Simulation summary

AgGeSb in P2₁3
functional: r²SCAN
remark: without LO-TO splitting
highest phonon wavenumber at q = 0 (without LO–TO splitting): 170 1/cm

Sr₂Co₃O₃S₂ in Pbam
functional: PET-OMat-S (machine-learned potential)
remark: not the ground state; without LO-TO splitting
highest phonon wavenumber at q = 0 (without LO–TO splitting): 504 1/cm

molybdenum cobalt nickel silicide MoCo₃NiSi₇ in Pmm2
functional: PET-OMat-S (machine-learned potential)
remark: without LO-TO splitting
highest phonon wavenumber at q = 0 (without LO–TO splitting): 389 1/cm

sodium strontium bismuth fluoride Na₂SrBiF in P4/mmm
functional: PET-MAD-S 1.6 (machine-learned potential)
remark: without LO-TO splitting
highest phonon wavenumber at q = 0 (without LO–TO splitting): 222 1/cm

Hg₂Zn₂SeTe₃ in P4̄m2
functional: Stillinger-Weber (force field)
remark: without LO-TO splitting
highest phonon wavenumber at q = 0 (without LO–TO splitting): 299 1/cm

Pt-Cu compound PtCu₃ in R3̄m
functional: r²SCAN
remark: without LO-TO splitting
highest phonon wavenumber at q = 0 (without LO–TO splitting): 255 1/cm

Al₅N₂AsSb₂ in R3m
functional: GGA-PBEsol
remark: without LO-TO splitting
highest phonon wavenumber at q = 0 (without LO–TO splitting): 734 1/cm

ScFeO3 in Amm2, on the lattice of TiFeO3
functional: r²SCAN
remark: without LO-TO splitting
highest phonon wavenumber at q = 0 (without LO–TO splitting): 728 1/cm

FeCo3Au3 in Cm
functional: MACE-MPA-0 (machine-learned potential)
remark: without LO-TO splitting
highest phonon wavenumber at q = 0 (without LO–TO splitting): 207 1/cm

SnPt₂S₂Se₄ in Cm
functional: r²SCAN+D3(BJ)
remark: without LO-TO splitting
highest phonon wavenumber at q = 0 (without LO–TO splitting): 307 1/cm

VAsO₅ in P4/nmm
functional: HSE06+D3
remark: without LO-TO splitting
highest phonon wavenumber at q = 0 (without LO–TO splitting): 1135 1/cm

Ru4PdSi5 in P4/mmm
functional: GGA-PBEsol
remark: without LO-TO splitting
highest phonon wavenumber at q = 0 (without LO–TO splitting): 469 1/cm